Computed values

We ran DFT-r2SCAN on Sc3AgAl3Si2 (P-62m) (remark: metallic, and in good metals electrons carry most of the heat) and found that its B/G ratio is 1.78, its longitudinal speed of sound is 6.72 km/s, its shear-wave speed cs is 3.81 km/s, its average acoustic velocity is 4.24 km/s, its Debye temp. is 486 K and its minimum lattice thermal conductivity is 1.2 W/m-K.

When K3La2BiS6 (C2/m, #12) is calculated with r²SCAN+rVV10, the B/G ratio is 1.69, the longitudinal speed of sound is 4.43 km/s, the shear-wave speed cs is 2.55 km/s, the average acoustic velocity is 2.83 km/s, the Debye temp. is 277 K and the minimum lattice thermal conductivity is 0.57 W/m-K.

When Zr4SnGeC2 (P-6m2, #187) is calculated with DFT-r2SCAN (remark: metallic, and in good metals electrons carry most of the heat), the B/G ratio is 1.58, the longitudinal speed of sound is 6.21 km/s, the shear-wave speed cs is 3.64 km/s, the average acoustic velocity is 4.04 km/s, the Debye temp. is 465 K and the minimum lattice thermal conductivity is 1.1 W/m-K.

When yttrium titanium tantalum oxide (P-31c, #163) is calculated with DFT-r2SCAN, the B/G ratio is 2.13, the longitudinal speed of sound is 6.68 km/s, the shear-wave speed cs is 3.59 km/s, the average acoustic velocity is 4.01 km/s, the Debye temp. is 515 K and the minimum lattice thermal conductivity is 1.4 W/m-K.

When RbK2PtO2 (Pnnm) is calculated with DFT-r2SCAN, the B/G ratio is 1.95, the longitudinal speed of sound is 3.07 km/s, the shear-wave speed cs is 1.70 km/s, the average acoustic velocity is 1.89 km/s, the Debye temp. is 197 K and the minimum lattice thermal conductivity is 0.44 W/m-K.

We ran DFT-r2SCAN on Rh5Zn2Sn (I4/mmm, #139) (remark: metallic, and in good metals electrons carry most of the heat) and found that its B/G ratio is 2.55, its longitudinal speed of sound is 5.33 km/s, its shear-wave speed cs is 2.70 km/s, its average acoustic velocity is 3.03 km/s, its Debye temp. is 373 K and its minimum lattice thermal conductivity is 1.0 W/m-K.

We ran DFT-r2SCAN on Sr2BiVO6 (Cmc21) and found that its B/G ratio is 2.25, its longitudinal speed of sound is 4.18 km/s, its shear-wave speed cs is 2.21 km/s, its average acoustic velocity is 2.47 km/s, its Debye temp. is 288 K and its minimum lattice thermal conductivity is 0.74 W/m-K.

When Sr2SnSbP (P21/m, #11) is calculated with r²SCAN+rVV10, the B/G ratio is 2.49, the longitudinal speed of sound is 3.53 km/s, the shear-wave speed cs is 1.81 km/s, the average acoustic velocity is 2.02 km/s, the Debye temp. is 188 K and the minimum lattice thermal conductivity is 0.39 W/m-K.

When CaAl2Ge2 (P63/mmc, #194) is calculated with DFT-r2SCAN (remark: metallic, and in good metals electrons carry most of the heat), the B/G ratio is 1.76, the longitudinal speed of sound is 5.50 km/s, the shear-wave speed cs is 3.13 km/s, the average acoustic velocity is 3.48 km/s, the Debye temp. is 371 K and the minimum lattice thermal conductivity is 0.84 W/m-K.

We ran DFT-r2SCAN on Y3Ni4Al2 (C2/m, #12) (remark: metallic, and in good metals electrons carry most of the heat) and found that its B/G ratio is 2.71, its longitudinal speed of sound is 5.12 km/s, its shear-wave speed cs is 2.54 km/s, its average acoustic velocity is 2.85 km/s, its Debye temp. is 325 K and its minimum lattice thermal conductivity is 0.83 W/m-K.

When KNaTeO3·3H2O (P31c, #159) is calculated with DFT-r2SCAN, the B/G ratio is 1.69, the longitudinal speed of sound is 4.16 km/s, the shear-wave speed cs is 2.39 km/s, the average acoustic velocity is 2.66 km/s, the Debye temp. is 357 K and the minimum lattice thermal conductivity is 1.0 W/m-K.

When La4SiTeSe2 (P2/m, #10) is calculated with r²SCAN+rVV10 (remark: metallic, and in good metals electrons carry most of the heat), the B/G ratio is 1.83, the longitudinal speed of sound is 4.37 km/s, the shear-wave speed cs is 2.45 km/s, the average acoustic velocity is 2.73 km/s, the Debye temp. is 261 K and the minimum lattice thermal conductivity is 0.53 W/m-K.

We ran r²SCAN+rVV10 on C30H32N2O2S2Si2 (P-1, #2) and found that its B/G ratio is 3.08, its longitudinal speed of sound is 3.51 km/s, its shear-wave speed cs is 1.67 km/s, its average acoustic velocity is 1.88 km/s, its Debye temp. is 256 K and its minimum lattice thermal conductivity is 0.80 W/m-K.

We ran DFT-r2SCAN on Mg2Ir3Sn2 (R-3m, #166) (remark: metallic, and in good metals electrons carry most of the heat) and found that its B/G ratio is 2.28, its longitudinal speed of sound is 4.41 km/s, its shear-wave speed cs is 2.32 km/s, its average acoustic velocity is 2.59 km/s, its Debye temp. is 296 K and its minimum lattice thermal conductivity is 0.74 W/m-K.

When Y7S8 (Fm-3m, #225) is calculated with DFT-r2SCAN (remark: metallic, and in good metals electrons carry most of the heat), the B/G ratio is 1.59, the longitudinal speed of sound is 6.00 km/s, the shear-wave speed cs is 3.51 km/s, the average acoustic velocity is 3.89 km/s, the Debye temp. is 411 K and the minimum lattice thermal conductivity is 0.91 W/m-K.

When MgZn5Ga8 (I-4) is calculated with DFT-r2SCAN (remark: metallic, and in good metals electrons carry most of the heat), the B/G ratio is 2.22, the longitudinal speed of sound is 3.99 km/s, the shear-wave speed cs is 2.12 km/s, the average acoustic velocity is 2.37 km/s, the Debye temp. is 272 K and the minimum lattice thermal conductivity is 0.68 W/m-K.

We ran DFT-r2SCAN on Cu3B2P2O9(HPO4)(OH)2 (Cc) and found that its B/G ratio is 2.09, its longitudinal speed of sound is 6.84 km/s, its shear-wave speed cs is 3.70 km/s, its average acoustic velocity is 4.13 km/s, its Debye temp. is 577 K and its minimum lattice thermal conductivity is 1.8 W/m-K.

We ran DFT-r2SCAN on CrNiIr2 (Pmmm, #47) (remark: metallic, and in good metals electrons carry most of the heat) and found that its B/G ratio is 1.70, its longitudinal speed of sound is 5.33 km/s, its shear-wave speed cs is 3.06 km/s, its average acoustic velocity is 3.40 km/s, its Debye temp. is 432 K and its minimum lattice thermal conductivity is 1.2 W/m-K.

We ran DFT-r2SCAN on SrAu4Sn6 (I-42m, #121) (remark: metallic, and in good metals electrons carry most of the heat) and found that its B/G ratio is 3.86, its longitudinal speed of sound is 3.13 km/s, its shear-wave speed cs is 1.37 km/s, its average acoustic velocity is 1.55 km/s, its Debye temp. is 156 K and its minimum lattice thermal conductivity is 0.37 W/m-K.

When C4H5N3S (P-1, #2) is calculated with r²SCAN+rVV10, the B/G ratio is 2.54, the longitudinal speed of sound is 3.63 km/s, the shear-wave speed cs is 1.84 km/s, the average acoustic velocity is 2.07 km/s, the Debye temp. is 283 K and the minimum lattice thermal conductivity is 0.86 W/m-K.

We ran DFT-r2SCAN on Am(IO3)3 (P21/c) and found that its B/G ratio is 1.66, its longitudinal speed of sound is 2.97 km/s, its shear-wave speed cs is 1.72 km/s, its average acoustic velocity is 1.90 km/s, its Debye temp. is 225 K and its minimum lattice thermal conductivity is 0.56 W/m-K.

When Dy2Tc2O7 (Fd-3m) is calculated with DFT-r2SCAN, the B/G ratio is 2.01, the longitudinal speed of sound is 6.61 km/s, the shear-wave speed cs is 3.61 km/s, the average acoustic velocity is 4.03 km/s, the Debye temp. is 523 K and the minimum lattice thermal conductivity is 1.5 W/m-K.

When CuZn2MnS4 (I-42m, #121) is calculated with DFT-r2SCAN (remark: metallic, and in good metals electrons carry most of the heat), the B/G ratio is 3.12, the longitudinal speed of sound is 5.12 km/s, the shear-wave speed cs is 2.43 km/s, the average acoustic velocity is 2.73 km/s, the Debye temp. is 303 K and the minimum lattice thermal conductivity is 0.77 W/m-K.

When Ti4O (Pmmm, #47) is calculated with DFT-r2SCAN (remark: metallic, and in good metals electrons carry most of the heat), the B/G ratio is 1.50, the longitudinal speed of sound is 7.49 km/s, the shear-wave speed cs is 4.44 km/s, the average acoustic velocity is 4.92 km/s, the Debye temp. is 606 K and the minimum lattice thermal conductivity is 1.6 W/m-K.